DFT results

| formula | space group | theory | lightness (L*) | redness (a*) | CIE b* | CIELAB chroma C* |
|---|---|---|---|---|---|---|
| MnFe3Co4 | P4/mmm, No. 123 | DFT-r2SCAN | 78 | 2 | -1 | 3 |
| KNaAsSe3 | Cmcm | r2SCAN+rVV10 | 48 | -1 | -1 | 1 |
| Au5Sn4Sb | R-3m, No. 166 | DFT-r2SCAN | 93 | 0.00 | 0.00 | 0.00 |
| Ba4Ag3Al | Pmm2 | DFT-r2SCAN | 76 | 2 | 11 | 12 |
| LaRuSn2 | Cmcm | DFT-r2SCAN | 70 | 2 | 2 | 3 |
| Mg5Ag4Al | P4/mmm, No. 123 | DFT-r2SCAN | 93 | -1 | 0.00 | 1 |
| ThPuP2 | R-3m, No. 166 | DFT-r2SCAN | 64 | -4 | -1 | 4 |
| CaMgAu5 | I-4m2, No. 119 | DFT-r2SCAN | 87 | -4 | 13 | 14 |
| SrAgZnSn2 | I-4m2, No. 119 | DFT-r2SCAN | 77 | -2 | -5 | 6 |
| Ti3PtC | Imma, No. 74 | DFT-r2SCAN | 74 | 3 | 0.00 | 3 |
| MgZr3NiIr2Al2 | Amm2, No. 38 | DFT-r2SCAN | 80 | -1 | 5 | 5 |
| ZrSiSe | P4/nmm, No. 129 | DFT-r2SCAN | 71 | -3 | 1 | 3 |
| SrPd2GeSb | P4/nmm, No. 129 | DFT-r2SCAN | 83 | -6 | 28 | 29 |
| RhGa4Al | I4/mcm, No. 140 | DFT-r2SCAN | 81 | -4 | -2 | 4 |
| Cu5AuZn6 | Cmmm, No. 65 | DFT-r2SCAN | 83 | 6 | 5 | 8 |
| Hf3NiAl3Si2 | P-62m, No. 189 | DFT-r2SCAN | 78 | 0.00 | 3 | 3 |
| LaCuIn5 | P4/mmm, No. 123 | DFT-r2SCAN | 88 | 0.00 | 6 | 6 |
| ZrFe2P2 | I4/mmm, No. 139 | DFT-r2SCAN | 72 | 0.00 | 2 | 2 |
| Ag6Zn3Al2 | R-3m | DFT-r2SCAN | 89 | 0.00 | 1 | 1 |
| Sc2MgPd3 | P-3m1, No. 164 | DFT-r2SCAN | 72 | 4 | 13 | 14 |
| Y3BBi | Pm-3m, No. 221 | r2SCAN+rVV10 | 70 | 5 | 3 | 5 |
| BaNiPtGe2 | I-4m2, No. 119 | DFT-r2SCAN | 71 | 9 | 3 | 9 |
| SrAu2 | Imma, No. 74 | DFT-r2SCAN | 75 | -7 | 1 | 7 |
| SrCa2Au6 | Immm, No. 71 | DFT-r2SCAN | 76 | -3 | 1 | 3 |